Compound  Symmetry  Functional  Remark  Result
LaY2Fe8Ni intermetallic  R3m  PBEsol  -  cell volume (hexagonal axes) 530.2 Å³; number of formula units Z 3
CuInSTe  I2_12_12_1  MACE-MPA-0+D3(BJ) (machine-learned potential)  -  volume of the unit cell (16 atoms) 404.8 Å³
TiCoCuAl intermetallic  P4mm  PBEsol  -  unit cell volume (4 atoms) 50.62 Å³
TaSiSb  P4/nmm  rev-vdW-DF2  -  conventional cell volume 112.0 Å³; number of formula units Z 2; volume per atom 18.67 Å³
cesium tantalum selenide (CsTaSe3)  P6_3mc  r2SCAN+rVV10  -  volume of the conventional unit cell (Z = 2) 301.4 Å³
magnesium zinc iron oxide (Mg30ZnFeO32)  P4/mmm  r2SCAN+U  -  volume of the conventional unit cell 597.8 Å³; number of atoms in the cell 64; volume per atom 9.340 Å³
In4Al2PSb5  P3m1  r²SCAN  -  unit cell volume (Z = 1) 379.0 Å³
B19 TiPt  Pmma  PET-MAD-S 1.6 (machine-learned potential)  -  unit-cell volume 61.76 Å³; number of formula units Z 2
rocksalt BaSe  Fm-3m  LDA  -  unit-cell volume 273.5 Å³; number of formula units Z 4
white tin (Sn)  -  vdW-DF3-opt2  -  volume of the unit cell 111.2 Å³; number of atoms in the cell 4
lithium barium yttrium sulfide (LiBaYS3)  Cmcm  r²SCAN  -  cell volume V (Z = 4) 569.3 Å³
iron arsenide (Fe3As)  Pm-3n  r²SCAN  -  cell volume V 98.96 Å³; number of formula units Z 2; volume per atom 12.37 Å³
K2Mg3SiP4  C222  r²SCAN  -  volume of the unit cell 483.6 Å³; number of formula units Z 2
Hg2Be4S3Se3  P3m1  HSE06  -  cell volume V (12 atoms) 230.5 Å³
Ta2Nb2CN  Pm  BLYP  -  unit-cell volume (Z = 1) 86.77 Å³
mercury zinc sulfide (HgZnS2)  P6_3mc  LDA  -  cell volume V 172.3 Å³; number of formula units Z 2; volume per atom 21.54 Å³
AlPO4  P2_1  SevenNet-0 (machine-learned potential)  -  unit cell volume 195.3 Å³; number of formula units Z 2
barium strontium bismuth sulfide (BaSrBi4S12)  C2/m  PBEsol  -  unit cell volume 1012 Å³; number of atoms in the cell 36; volume per atom 28.11 Å³
strontium platinum sulfide (SrPtS)  Cmc2_1  r²SCAN  -  volume of the unit cell 295.7 Å³; number of formula units Z 4
Cu2ZnGeO4  Pmn21  r2SCAN+rVV10  -  unit cell volume 183.5 Å³; number of atoms in the cell 16
yttrium tantalum aluminum nitride (Y2Ta4Al3N3)  C2/c  r²SCAN  -  volume of the conventional unit cell (Z = 4) 737.3 Å³; volume per atom 15.36 Å³
NbRe2  P-3m1  LDA  -  unit cell volume (3 atoms) 46.08 Å³
tin germanide (Sn3Ge)  P-4m2  r²SCAN  -  unit cell volume 128.2 Å³; number of formula units Z 1
ScNiSi2  Pnma  r²SCAN  -  unit cell volume 228.5 Å³; number of atoms in the cell 16; volume per atom 14.28 Å³
fcc Fe  -  r²SCAN  -  cell volume (4 atoms) 48.53 Å³; volume per atom 12.13 Å³
tantalum niobium boride (TaNbB4)  Pmmm  PET-OMat-S (machine-learned potential)  -  volume of the conventional unit cell 55.68 Å³; number of formula units Z 1
open-framework Si (Si24)  -  revTPSS  -  unit cell volume 519.0 Å³; number of atoms in the cell 24; volume per atom 21.63 Å³
cesium copper tin sulfide (Cs2Cu2SnS4)  Fddd  r2SCAN+rVV10  -  volume of the conventional unit cell 2045 Å³; number of atoms in the cell 72; volume per atom 28.40 Å³
Sr2CaAlO4F  Fmmm  r²SCAN  -  volume of the conventional unit cell (72 atoms) 964.1 Å³
trigonal Te  P3_121  LDA  -  unit-cell volume (3 atoms) 94.35 Å³
thallium ruthenium oxide (TlRuO4)  P-1  r²SCAN  -  cell volume (36 atoms) 442.4 Å³
CrNi5Cu2 intermetallic  I4/mmm  HSE06  doubtful: it relaxed to a cell whose proportions differ from the given one's by over 8%  unit cell volume 189.5 Å³; number of atoms in the cell 16; volume per atom 11.84 Å³